[isotropic Eliashberg theory in r²SCAN] Ca3Cu4Zn4 [Immm], spin-orbit: if heavy: superconducting temperature by isotropic Eliashberg theory in r2SCAN, with any correction for spin-orbit coupling = 0.0 K